| Formula | Symmetry | Case | Method | Remark | Result |
|---|---|---|---|---|---|
| InGaZnO4 | P2/m | In vacancy, an ordered alloy | DFT-HSE06 | - | metastable trap level Et − Ev (2-/-) 1.27 eV; metastable trap depth Ec − Et (2-/-) 1.71 eV |
| monoclinic hafnium dioxide | - | S–S defect pair (S_O–S_O) | DFT-HSE06 | S_O–S_O(+6) may not be converged; the host may rearrange around S_O–S_O(+6); a level of S_O–S_O may be missing | metastable trap level Et − Ev (6+/7+) 0.08 eV; metastable trap depth Ec − Et (6+/7+) 5.61 eV; metastable trap level Et − Ev (5+/6+) 1.81 eV; metastable trap depth Ec − Et (5+/6+) 3.88 eV |
| hafnium orthosilicate | I4_1/amd, tetragonal | Si–vacancy defect pair (Si_Hf–V_O) | DFT-r2SCAN | - | metastable trap level Et − Ev (+/2+) 2.87 eV; metastable trap level Et − Ev (0/+) 2.88 eV |
| sapphire (aluminium oxide) | - | C–Cu defect pair (C_O–Cu_i) | DFT-r2SCAN | the host may rearrange around C_O–Cu_i(-3); a level of C_O–Cu_i may be missing | metastable trap level Et − Ev (3-/2-) 6.61 eV |
| h-boron nitride | - | C–vacancy defect pair (C_N–V_B) | DFT-HSE06 | C_N–v_B(+1) can rearrange into a lower defect; C_N–v_B(0) can rearrange into a lower defect; C_N–v_B can rearrange into a lower defect | metastable trap level Et − Ev (0/+) 2.97 eV; metastable trap depth Ec − Et (0/+) 2.58 eV |
| cubic Sc2O3 | Ia-3 | Si on Sc's site next to interstitial H | DFT-HSE06 | - | metastable trap level Et − Ev (+/2+) 4.92 eV; metastable trap depth Ec − Et (+/2+) 0.77 eV; metastable trap level Et − Ev (0/+) 2.53 eV; metastable trap depth Ec − Et (0/+) 3.17 eV; metastable trap level Et − Ev (-/0) 5.60 eV; metastable trap depth Ec − Et (-/0) 0.09 eV |
| monoclinic zirconium oxide | P2_1/c, monoclinic | C–F defect pair (C_O–F_i) | DFT-HSE06 | C_O–F_i can rearrange into a lower defect | metastable trap level Et − Ev (3-/2-) 2.91 eV; metastable trap depth Ec − Et (3-/2-) 2.30 eV |
| rutile GeO2 | P42/mnm | N on O's site next to Si on Ge's site | DFT-HSE06 | N_O–Si_Ge(+4) has rearranged away from the named sites | metastable trap level Et − Ev (3+/4+) 0.80 eV; metastable trap depth Ec − Et (3+/4+) 2.94 eV |